Computed values

rVV10 predicts that Sb5AsP6 (P31m, No. 157) has a formation energy per atom of 0.13 eV atom⁻¹.
r2SCAN shifted to the HSE06 gap predicts that CaAg2SiS4 (I222, No. 23) has a long-wavelength refractive index of 2.41, a clamped-ion dielectric permittivity ε(∞) of 5.80, a RI at 589 nm of 2.55, an optical anisotropy Δn in the long-wavelength limit of 0.158, a Δn at 589 nm of 0.191 and a direct absorption edge (α = 1 μm⁻¹) of 2.89 eV.
DFT-r2SCAN predicts that YbAu2In4 (P2_1/m, No. 11) has a minimum Au–In interatomic distance of 2.81 angstrom and a minimum Yb–In interatomic distance of 3.29 angstrom.
DFT-r2SCAN gives Rh4PdPt3 (C2/m, No. 12) a calculated bandgap of 0.00 eV.
r2SCAN shifted to the HSE06 gap with spin–orbit coupling gives NaPb2SbBr8 (P2/m, No. 10) a calculated E_onset − E_g of 0.48 eV, a direct absorption edge (α = 10 μm⁻¹) of 2.71 eV, a linear absorption coefficient (direct transitions, 589 nm) of 0.00 per μm and an ideal solar cell efficiency for a 0.5 μm thick absorber with direct absorption only of 7.2 %.
DFT-r2SCAN gives La3Y13O24 (C2) (remark: signs depend on the cell's orientation) a nonlinear optical coefficient d16 of -0.70 pm/V, a nonlinear optical coefficient d23 of 0.43 pm/V, a nonlinear optical coefficient d22 of 0.09 pm/V and a nonlinear optical coefficient d14 of -0.03 pm/V.
r2SCAN+U gives Eu4NiTi3O12 (P-1, No. 2) a volume per atom of 11.8 Å³/atom.
DFT-r2SCAN gives the (001) surface of La3Ru2In3 (C2/m) a work function Φ of 2.95 eV.